{"compound": "SnGeCO₆", "space_group": "P312, No. 149", "method": "SOGGA11", "unit-cell volume [Å³]": 81.98, "number of formula units Z": 1, "volume per atom [Å³]": 9.109}
{"compound": "Mn₂RhPd₂", "space_group": "Cmmm, No. 65", "method": "DFT-r2SCAN", "cell volume V [Å³]": 288.2, "number of formula units Z": 4}